tetragonal Co5Ru4 (I4/mmm); MS-B86bl; DOS within ~0.2 eV of EF 1.066 states/eV per atom; spin polarization around the Fermi energy 2.65 %; maximum local spin moment 1.836 μB
antiperovskite Lu3AlC (Pm-3m); PBEsol; DOS within ~0.2 eV of EF 0.202 states/eV per atom
orthorhombic TiCu5 (Cmmm), cell parameters taken from TiPt5; r2SCAN; DOS within ~0.2 eV of EF 0.809 states/eV per atom
monoclinic Sr2FeNbO6 (C2/m); SOGGA (remark: not the ground state); DOS within ~0.2 eV of EF 0.199 states/eV per atom; spin polarization around the Fermi energy 14.18 %; maximum local spin moment 3.891 μB
tetragonal TiCo8 (I4/mmm); r2SCAN (remark: doubtful); DOS within ~0.2 eV of EF 0.776 states/eV per atom; spin polarization around the Fermi energy -70.27 %; maximum local spin moment 1.692 μB
W3Cr (Pm-3n); LDA (remark: doubtful); DOS within ~0.2 eV of EF 0.436 states/eV per atom
cubic Cu3InC (Pm-3m), cell parameters taken from Ni3InC; PBEsol; DOS within ~0.2 eV of EF 0.273 states/eV per atom
LaCo3Pd2 (Cmmm); r²SCAN+rVV10; DOS within ~0.2 eV of EF 0.846 states/eV per atom; spin polarization around the Fermi energy -67.53 %; maximum local spin moment 1.881 μB
rhombohedral Hf5Al2N3 (R-3m); WC; DOS within ~0.2 eV of EF 0.330 states/eV per atom
cubic CrCo3Te4 (P-43m); LDA; DOS within ~0.2 eV of EF 0.989 states/eV per atom; spin polarization around the Fermi energy 29.06 %; maximum local spin moment 0.871 μB
orthorhombic Au3Zn2Al (Cmmm), pressurized to 10 GPa; PBEsol; DOS within ~0.2 eV of EF 0.201 states/eV per atom
orthorhombic Fe4PtNi (Cmmm), (001) in-plane biaxial strain of +1.6%; r2SCAN; DOS within ~0.2 eV of EF 0.726 states/eV per atom; spin polarization around the Fermi energy -58.94 %; maximum local spin moment 2.914 μB
tetragonal BaRh2Bi2 (I4/mmm); rev-vdW-DF2; DOS within ~0.2 eV of EF 1.002 states/eV per atom
Fe2Co3Ni2, (100) film, ≈8-Å-thick layer, indices in the ordered crystal's lattice basis; N12; DOS within ~0.2 eV of EF 1.057 states/eV per atom; spin polarization around the Fermi energy -66.67 %; maximum local spin moment 2.821 μB
hexagonal AgPdGa (P-6m2); LDA; DOS within ~0.2 eV of EF 0.342 states/eV per atom; Fermi velocity averaged over the Fermi surface 8.878 10⁵ m/s
hexagonal VS (P-6m2); HSE12; DOS within ~0.2 eV of EF 0.409 states/eV per atom; Fermi velocity averaged over the Fermi surface 7.371 10⁵ m/s
orthorhombic YRh2B2 (Fddd); r2SCAN; DOS within ~0.2 eV of EF 0.395 states/eV per atom
orthorhombic Ba2Zn3 (Immm); HSE06; DOS within ~0.2 eV of EF 0.559 states/eV per atom
InBiS2 (P2/c), on the lattice of AlBiS2; r2SCAN; DOS within ~0.2 eV of EF 0.106 states/eV per atom
cubic TiIrZn2 (F-43m); HSE12; DOS within ~0.2 eV of EF 0.542 states/eV per atom; Fermi velocity averaged over the Fermi surface 4.577 10⁵ m/s
tetragonal ordered Sc2Al0.5In0.5Si2 (P4/m), shear strain of +6.75% between the [110] and [001] directions; r²SCAN+rVV10; DOS within ~0.2 eV of EF 0.343 states/eV per atom; strain-induced change in total energy 23.81 meV per atom; shear stress σs 6.307 GPa
trigonal Ni3AuSn2 (P-3m1); LDA; DOS within ~0.2 eV of EF 0.415 states/eV per atom
orthorhombic CuAuIn (Imma); BLYP; DOS within ~0.2 eV of EF 0.279 states/eV per atom
tetragonal NbF4 (I4/mmm), +1% [100] uniaxial strain; r²SCAN+rVV10; DOS within ~0.2 eV of EF 0.421 states/eV per atom; strain-induced change in total energy 1.135 meV per atom; applied uniaxial stress (σ > 0 for tension) 2.909 GPa
orthorhombic ordered Mg0.625Zn0.375 (Cmmm), cell parameters taken from Mg5Au3; optPBE-vdW; DOS within ~0.2 eV of EF 0.361 states/eV per atom
trigonal PtSeTe (P3m1); r²SCAN+rVV10; DOS within ~0.2 eV of EF 0.420 states/eV per atom
hexagonal LaCuSb (P63mc), cell parameters taken from LaPtSb; AM05; DOS within ~0.2 eV of EF 0.795 states/eV per atom
orthorhombic Y2PtAg (Amm2); BEEF-vdW; DOS within ~0.2 eV of EF 0.665 states/eV per atom; Fermi velocity averaged over the Fermi surface 4.116 10⁵ m/s
Cr2C (I4/mcm); vdW-DF3-opt2; DOS within ~0.2 eV of EF 0.878 states/eV per atom
tetragonal LaMn2GeSi (I4mm), (001) in-plane biaxial strain of +1.5%; PBEsol; DOS within ~0.2 eV of EF 0.635 states/eV per atom; spin polarization around the Fermi energy -18.17 %; maximum local spin moment 1.908 μB; MAE per atom (> 0 for easy axis) 0.390 meV per atom; K_MCA (> 0 for an easy axis) 3.637 MJ/m³; orbital moment m_orb of the most strongly magnetic element 0.029 μB
ScAuIn (P-62m); BLYP; DOS within ~0.2 eV of EF 0.401 states/eV per atom
tetragonal ordered Hf0.5Zr0.5NbSi(100) slab (I4mm), 3.8-Å-thick slab; rev-vdW-DF2; DOS within ~0.2 eV of EF 1.361 states/eV per atom